Computed values

PBEsol gives L12 scandium trialuminide a mass density of 3.099 g/cm³, a ⟨d_NN⟩ of 2.879 Å, an a of 4.071 Å and an avg. NN distance at the Sc site (12 neighbors) of 2.879 Å. Experimentally, ScAl3 (Pm-3m) has a density of 3.032 g/cm³ (X-ray density) and a = 4.1 Å (Cu3Au type).

HSE06 predicts that LaBiAl2O6 in Pc has a calculated smallest valence-to-conduction band separation at the same k-point of 5.06 eV.